Calculated properties

Formula; Space group; Method; Result
rhombohedral NpIn3Na4S8; No. 166; DFT-HSE06; theoretical VBM–CBM gap 1.09 eV
orthorhombic OsP4; No. 20; LDA+U; lowest Γ-point phonon frequency excluding acoustic modes (imaginary reported as negative) 130.0 cm⁻¹